Simulation summary

[r2SCAN+rVV10] hexagonal ZnY2Se4 [P6_3mc, no. 186]: total magnetic moment = 0.00 μB per formula unit
[DFT (r2SCAN)] tetragonal CuNiTi2 [P4/mmm, no. 123]: total spin moment = 0.00 μB per formula unit
[MS-B86bl] PdNi4In [P-6m2] (remark: another spin order may be lower): total spin moment per formula unit = 1.47 μB
[r2SCAN+rVV10] β-NaFeO2-type magnesium tin nitride: total spin moment = 0.00 μB per formula unit
[DFT (PBEsol)] beta-copper pyroarsenate: net moment per formula unit = 0.00 μB
[DFT (r2SCAN)] tetragonal Cu2Ni5Co [I4/mmm, no. 139]: net magnetic moment = 0.00 μB per formula unit
[DFT (r2SCAN)] monoclinic Cd4GeTeS5 [Cc, no. 9]: magnetic moment per formula unit = 0.00 μB
[DFT (r2SCAN)] monoclinic Y13Gd3O24 [C2, no. 5]: total magnetic moment per formula unit = 7.00 μB
[DFT (r2SCAN)] Zr4Au3In [P4/mmm]: magnetic moment = 0.00 μB per formula unit
[r2SCAN+U] MgTi3O4 [R-3]: magnetic moment per formula unit = 0.00 μB
[hybrid DFT (HSE06)] orthorhombic lutetium tellurate [P2_12_12, no. 18]: total spin moment = 0.00 μB/formula unit
[r2SCAN+D4] monoclinic nickel tungstate [P2/c, no. 13] (remark: in its own antiferromagnetic order): total spin moment per formula unit = 0.00 μB